{"compound": "AsSeBr", "space_group": "P6₃mc", "method": "PET-OMAD-S+D3(BJ) (machine-learned potential)", "cell volume V (Z = 2) [Å³]": 142.1, "volume per atom [Å³]": 23.69}
{"compound": "CaSn₂N₂", "space_group": "R3̄m", "method": "DFT-LDA", "unit cell volume (hexagonal axes, 15 atoms) [Å³]": 263.2}
{"compound": "Pb₂GeSSe₂", "space_group": "Immm", "method": "MACE-MPA-0 (machine-learned potential)", "unit cell volume (Z = 2) [Å³]": 323.1}
{"compound": "CuAlTi₂O₆", "space_group": "R3", "method": "rigid-ion Morse (force field)", "cell volume (hexagonal axes, Z = 3) [Å³]": 285.0, "volume per atom [Å³]": 9.501}
{"compound": "AuIn₅", "space_group": "P4/mmm", "method": "MS-B86bl", "volume of the conventional unit cell (Z = 1) [Å³]": 144.9}
{"compound": "La₂ZnZrO₆", "space_group": "P2₁/c", "method": "r2SCAN+rVV10", "unit cell volume (Z = 2) [Å³]": 266.2, "volume per atom [Å³]": 13.31}
{"compound": "Ra₂MgF₆", "space_group": "I4/mmm", "method": "OFR2", "volume of the conventional unit cell [Å³]": 276.2, "number of formula units Z": 2}
{"compound": "SrCuInS₃", "space_group": "Cmcm", "method": "HSE", "unit cell volume (Z = 4) [Å³]": 500.4}
{"compound": "rock-salt lead(II) selenide", "space_group": "Fm3̄m", "method": "vdW-DF-cx", "unit cell volume (Z = 4) [Å³]": 228.6, "volume per atom [Å³]": 28.58}
{"compound": "Zn₂(NH₂)F₃", "space_group": "Pmmn", "method": "HSE", "unit-cell volume [Å³]": 187.5, "number of formula units Z": 2}
{"compound": "FrLuTe₄", "space_group": "P4/nbm", "method": "r2SCAN+rVV10", "volume of the unit cell (12 atoms) [Å³]": 439.9}
{"compound": "SrFe₂Al₉", "space_group": "P6/mmm", "method": "r²SCAN", "cell volume V (Z = 1) [Å³]": 212.3, "volume per atom [Å³]": 17.69}
{"compound": "V₃B₄", "space_group": "Immm", "method": "r2SCAN-L", "volume of the conventional unit cell (14 atoms) [Å³]": 118.8}
{"compound": "Li3RhB2C2", "space_group": "R-3m", "method": "r²SCAN", "volume of the unit cell (hexagonal axes, 24 atoms) [Å³]": 216.5}
{"compound": "CdZn2BeS4", "space_group": "I-42m", "method": "r2SCAN+rVV10", "unit-cell volume [Å³]": 305.6, "number of atoms in the cell": 16}
{"compound": "rubidium strontium fluoride", "space_group": "P4/mbm", "method": "r²SCAN", "unit-cell volume [Å³]": 201.9, "number of formula units Z": 2, "volume per atom [Å³]": 20.19}
{"compound": "ordered Ba₀.₅Sr₀.₅TiO₃", "space_group": "R3m", "method": "PET-OMAD-S (machine-learned potential)", "conventional cell volume (hexagonal axes, 30 atoms) [Å³]": 368.7, "volume per atom [Å³]": 12.29}
{"compound": "LiNbO3", "space_group": "R-3", "method": "HSE", "volume of the conventional unit cell (hexagonal axes, Z = 6) [Å³]": 357.9, "volume per atom [Å³]": 11.93}
{"compound": "Cd2PAt", "space_group": "I-42d", "method": "r2SCAN+rVV10", "volume of the conventional unit cell [Å³]": 521.8, "number of formula units Z": 4}
{"compound": "α-PbO2-type stannic oxide", "method": "HSE", "unit-cell volume (12 atoms) [Å³]": 141.5}
{"compound": "YGa₃", "space_group": "Pm3̄m", "method": "MACE-MPA-0 (machine-learned potential)", "volume of the unit cell [Å³]": 78.60, "number of formula units Z": 1, "volume per atom [Å³]": 19.65}
{"compound": "Mo2WSi6", "space_group": "C222", "method": "GGA-PBEsol", "unit-cell volume (18 atoms) [Å³]": 238.5}
{"compound": "La₂Lu₂Hf₃O₁₂", "space_group": "P1̄", "method": "GGA-PBE", "cell volume V (19 atoms) [Å³]": 266.4, "volume per atom [Å³]": 14.02}
{"compound": "NaPuGe₂Br₈", "space_group": "P1̄", "method": "r2SCAN+U", "cell volume (Z = 1) [Å³]": 397.3}
{"compound": "CuSe₃Br", "space_group": "Pmna", "method": "PBE+D3", "unit cell volume [Å³]": 484.2, "number of formula units Z": 4}
{"compound": "LiCaAs", "space_group": "P6₃/mmc", "method": "r²SCAN", "conventional cell volume (Z = 2) [Å³]": 124.0, "volume per atom [Å³]": 20.67}
{"compound": "YAg2Ga2", "space_group": "I4/mmm", "method": "SCAN+rVV10", "volume of the conventional unit cell (Z = 2) [Å³]": 190.8}
{"compound": "TiTaS", "space_group": "Pmmn", "method": "r²SCAN", "conventional cell volume (12 atoms) [Å³]": 191.6, "volume per atom [Å³]": 15.97}
{"compound": "ordered Sn₀.₂₅Ge₀.₅Si₀.₂₅Te₂", "space_group": "P4̄", "method": "r2SCAN+D3(BJ)-ATM", "unit cell volume (12 atoms) [Å³]": 425.0, "volume per atom [Å³]": 35.42}
{"compound": "Li6CoAl3", "space_group": "P4mm", "method": "GGA-PBE", "conventional cell volume [Å³]": 161.6, "number of atoms in the cell": 10, "volume per atom [Å³]": 16.16}
{"compound": "V₂CuSi", "space_group": "P4/mmm", "method": "r²SCAN", "unit cell volume (4 atoms) [Å³]": 49.66}
{"compound": "Lu₃Mg₂AlTi₂O₁₂", "space_group": "I4₁/acd", "method": "r²SCAN", "unit-cell volume (Z = 8) [Å³]": 1834}